Computed values

r²SCAN gives a NiAg$_{2}$Sn$_{3}$(10$\bar{1}$3) slab (P6$_{3}$/mmc) (slab: large) a CO adsorption energy using the regularized-restored SCAN (r²SCAN) functional of -1.39 eV.